Simulation summary

A (100)-oriented surface of BaSbF$_5$ (Pbcm, orthorhombic) (terminated by 2 F over Sb, from the bulk band edges) was studied in HSE, where its surface ionization energy equals 7.91 eV.
Within HSE, a (110)-oriented surface of Ba$_2$Sn$_3$O$_8$ (C2/m, monoclinic) (terminated by O over O and Ba, from the bulk band edges) is found to have a surface ionization energy of 6.15 eV.
Within r2SCAN+rVV10, a (100)-oriented surface of orthorhombic SiSe$_2$ (terminated by Se over Si, from the bulk band edges) is found to have a surface ionization energy of 5.86 eV.
A (100)-oriented surface of alpha-HIO$_3$ (terminated by O over H, I and O, from the bulk band edges) was studied in r2SCAN+rVV10, where its surface ionization energy equals 6.99 eV.
Within r²SCAN, the (11-20) surface of In3Ga2As4Sb (R3m) (4.2 Å film) is found to have a surface ionization energy of 5.36 eV.
A (10$\bar{1}$4)-oriented surface of LaCuO$_3$ (R$\bar{3}$c, rhombohedral) (terminated by O over LaCuO, from the bulk band edges) was studied in HSE, where its surface ionization energy equals 6.75 eV.
Within r2SCAN+rVV10, a (100)-oriented surface of SnS$_2$ (P2$_1$/c, monoclinic) is found to have a surface ionization energy of 6.80 eV. In the lab, SnS2 (P-3m1) shows a surface ionisation energy of 6.44 eV (single crystal, 300 K, slight surface contamination, possible band bending, XPS).
A (001)-oriented surface of Gd$_2$Zn(SO$_4$)$_2$(TeO$_3$)$_2$ (P$\bar{1}$, triclinic) (terminated by Gd over O, from the bulk band edges) was studied in HSE, where its surface ionization energy equals 8.45 eV.